r²SCAN+D4 run on beta-tin silicon (space group I41/amd) finished: conventional cell volume = 60.24 Å³, number of atoms in the cell = 4
r²SCAN run on W10ZnC10 (space group P3m1) finished: conventional cell volume = 227.6 Å³, number of atoms in the cell = 21
PET-OMAD-S (machine-learned potential) run on 2H-cuprous aluminate finished: conventional cell volume (8 atoms) = 79.38 Å³
LDA run on Ga2Al2N3As (space group Cm) finished: conventional cell volume (16 atoms) = 211.5 Å³
HSE06 run on Sr2Bi2O5 (space group Pnma) finished: conventional cell volume (Z = 4) = 690.5 Å³
PBE+D3 run on potassium metasilicate (space group P21/c) finished: conventional cell volume = 1205 Å³, number of formula units Z = 12
rev-vdW-DF2 run on NbP (space group Pnma) finished: conventional cell volume = 121.9 Å³, number of formula units Z = 4
r²SCAN run on Sc6Ge2TeS3 (space group C2/m) finished: conventional cell volume (24 atoms) = 483.8 Å³